DFT results

monoclinic Hf₄Sc₂C₃S₃ [C2/c] by r2SCAN meta-GGA => Sc-site V_zz -0.38 ×10²¹ V/m², EFG asymmetry parameter η at the Sc site 0.12, absolute value of the nuclear quadrupole coupling constant of scandium 2.05 MHz, Sc NQR frequency ν_NQR (highest line) 0.438 MHz
tetragonal In₂CuY [I4/mmm] by r2SCAN meta-GGA => Y-site V_zz 1.46 ×10²¹ V/m², EFG asymmetry parameter η at the Y site 0.00, Cu-site V_zz 0.04 ×10²¹ V/m², EFG asymmetry parameter η at the Cu site 0.00, absolute value of the nuclear quadrupole coupling constant of copper 0.222 MHz, Cu NQR frequency ν_NQR (highest line) 0.111 MHz
orthorhombic Ca₄SbNTe [Cmcm] by r2SCAN+rVV10 => Sb-site V_zz -5.74 ×10²¹ V/m², EFG asymmetry parameter η at the Sb site 0.20, absolute value of the nuclear quadrupole coupling constant of antimony 75.4 MHz, Sb NQR frequency ν_NQR (highest line) 22.4 MHz, N-site V_zz 1.50 ×10²¹ V/m², EFG asymmetry parameter η at the N site 0.05
cubic Cr₂MgTe₄ [Fd3̄m] by r2SCAN+rVV10 => Mg-site V_zz 0.00 ×10²¹ V/m², Cr-site V_zz -0.95 ×10²¹ V/m², EFG asymmetry parameter η at the Cr site 0.00, absolute value of the nuclear quadrupole coupling constant of chromium 3.45 MHz, Cr NQR frequency ν_NQR (highest line) 1.73 MHz, Te-site V_zz 0.23 ×10²¹ V/m²